Within DFT-r2SCAN, trigonal Sc3RhCu2 (space group P-3m1) is found to have a CIELAB lightness L* of 69, an a* value of 4, a CIELAB b* of 12 and a chroma (C*ab) of 12.

trigonal Sn2TiS3Te3 (space group P3m1) (on the lattice of Sn2ZrS3Te3) was studied in r²SCAN+rVV10 (remark: doubtful: the average over energy may be far from the value at the Fermi level itself, and can even change the other way), where its density of states N(E) averaged over approximately EF ± 0.2 eV equals 0.247 states/eV per atom.

Within HSE06+BSE, rhombohedral BaMg2P2O8 (space group R-3) is found to have an Eb (lowest direct exciton) of 0.790 eV and a real part of the complex refractive index at 589 nm with excitonic effects of 1.726.

Within DFT-r2SCAN, Ti3Nb3GeSi2 (space group P-62m) is found to have a density of electronic states at εF of 0.61 per eV per atom.

monoclinic K2Tl3Cl5 (space group C2/m) was studied in r²SCAN + SOC, where its SOC-corrected r2SCAN band gap equals 2.65 eV.

monoclinic TaNbV3 (space group Cm) was studied in DFT-r2SCAN, where its lattice constant a equals 9.885 angstrom, its cell length b equals 3.122 angstrom, its cell parameter along the c axis equals 6.853 angstrom, its ρ equals 9.284 g/cc, its average nearest-neighbour interatomic distance equals 2.609 angstrom and its conventional-cell β equals 133.8 °.

GeTe(11-20) [R3m] covered by W(100) [Im-3m] was studied in r²SCAN+rVV10, where its minimum atom–atom distance between film and substrate equals 2.50 angstrom and its interfacial dipole equals -0.10 eV.

Cs4AcU3Se8 (space group R-3m) was studied in r²SCAN+rVV10, where its distance to the convex hull equals 9 meV atom⁻¹, its cohesive energy per atom equals 4.65 eV per atom, its ρ equals 6.19 g/cc and its formation enthalpy with spin-orbit coupling equals -1.710 eV per atom.

rhombohedral IrTe6Br3 (space group R-3c) was studied in r²SCAN+rVV10 shifted to the HSE06 gap, where its n(E ⊥ c) at 589 nm equals 4.35 and its c-axis refractive index at 589 nm equals 4.66.

Within PET-OMat-S (machine-learned potential), orthorhombic Ga2AlTe4 (space group Aem2) is found to have a Voigt–Reuss–Hill shear modulus of 9.98 GPa, a Hill Young's modulus EH of 26.14 GPa, a maximum zone-centre phonon frequency ω_max of the modelled cell of 300.4 cm⁻¹, a ΔE relative to the I-42m configuration of 15.88 meV atom⁻¹, a Poisson's ratio (Voigt–Reuss–Hill average) of 0.310 and a longitudinal sound speed in the polycrystalline material of 2.758 km/s.

triclinic Pb4Zr3TiO12 (space group P1) was studied in r²SCAN shifted to the HSE06 gap, where its direct absorption edge (α = 1 μm⁻¹) equals 4.06 eV, its calculated absorption onset relative to the band gap equals 0.09 eV, its direct absorption edge (α = 10 μm⁻¹) equals 4.45 eV, its direct optical absorption coefficient α at λ = 589 nm equals 0.00 per μm and its theoretical maximum power conversion efficiency of a 0.5 μm thick solar cell from direct absorption equals 0.0 %.

Interstitial H in I-Cu2WS4 (space group I-42m) was studied in r²SCAN+rVV10 with HSE06 band edges, where its zero-phonon line for hole capture in charge state 0 equals 1.26 eV, its reorganisation energy λ for hole capture by a centre of charge 0 equals 0.19 eV, its mean phonon energy Eph for capture of a hole by the 0 charge state equals 41 meV, its lower bound on the Huang–Rhys factor S for hole capture in charge state 0 equals 4.7, its classical barrier for nonradiative hole capture in charge state 0 equals 1.48 eV and its peak photon energy emitted if hole capture by the 0 charge state is radiative equals 1.07 eV.

monoclinic Th2IrI2 (space group C2/m) was studied in r²SCAN+rVV10, where its volume equals 34 Å^3/atom.

Within DFT-HSE06, the (100) surface of CdZnS2 (space group Pmc21) (ending in ZnS over CdS, from the bulk band edges) is found to have a surface IP of 6.8 eV.

hexagonal Zr3Pd2PtAl3 (space group P-62m) was studied in DFT-r2SCAN, where its compression modulus equals 152 GPa.

rhombohedral Mn3Sn2Se2 (space group R-3m) was studied in DFT-r2SCAN, where its CIELAB lightness L* equals 74, its a* value equals 1, its CIELAB b* equals 3 and its chroma (C*ab) equals 3.

Within r²SCAN + SOC, holes in ErAgPb (space group P-62m) (remark: The undoped crystal's own electrons and holes change the coefficient by 10 μV/K or more up to 10²⁰ per cm³ at 300 K, up to 10²¹ at 600 K and up to 10²¹ at 900 K, and the second set's often at heavier doping and lower temperature too. Those values, of which some even have their sign reversed, hang on the overlap, and on giving electrons and holes the same relaxation time. r2SCAN can close a real gap. In the DFT code and without spin-orbit coupling, HSE06 gives these bands no gap) is found to have a maximum power factor per unit relaxation time (PF/τ) at room temperature of 3.9 ×10¹⁰ W/(m K² s), a maximum power factor per unit relaxation time (PF/τ) at 600 K of 8.9 ×10¹⁰ W/(m K² s) and a maximum power factor per unit relaxation time (PF/τ) at 900 K of 12 ×10¹⁰ W/(m K² s).

Within DFT-r2SCAN, orthorhombic Zr2TiN (space group Immm) is found to have a plasma frequency ωp of 3.52 eV, a square root of the mean-square Fermi velocity of 3.73 ×10⁵ m/s, a ρ0 × λ of 16.1 ×10⁻¹⁶ Ω m², a lowest plasma frequency ωp of 2.72 eV, a highest plasma frequency ωp in any direction of 4.56 eV and a figure of merit ρλ along the optimal transport axis of 9.69 ×10⁻¹⁶ Ω m².

orthorhombic V6Cr5Ge (space group Immm) was studied in r²SCAN + SOC, where its E_MCA equals 0.00 meV per magnetic atom.

Within DFT-r2SCAN, the (104) surface plane of tetragonal Fe3CoAl4 (space group P4/mmm) (outermost layer Fe3CoAl4, subsurface Fe3CoAl4) is found to have an out-of-plane displacement of outer aluminum atoms (positive away from the slab centre) of 0.12 angstrom, an out-of-plane displacement of outer iron atoms (positive away from the slab centre) of -0.08 angstrom and an out-of-plane displacement of outer cobalt atoms (positive away from the slab centre) of 0.03 angstrom.

Within PET-OMat-S (machine-learned potential), orthorhombic CoAg2Ni6Cu6 (space group Fmm2) is found to have a volume of 12 Å^3/atom.

Within DFT-PBEsol, triclinic MgZnSeS (space group P1) is found to have a static relative permittivity of 10.

Within DFT-PBEsol, Cr at the Mo position (next to 6 Se) in a sheet of NbMo2Se4Te2 (1 in 6) (remark: doubtful: the cells may differ in a second way, such as a distortion that only some of them made, so their differences needn't come from the stated change) is found to have a density of states N(E) averaged over approximately EF ± 0.4 eV of 0.459 states/eV per atom.

Sb2Te2Se(0001) [R-3m] covered by WC(10-11) [P-6m2] was studied in r²SCAN+rVV10, where its minimum atom–atom distance between film and substrate equals 2.76 angstrom and its interfacial dipole equals 0.05 eV.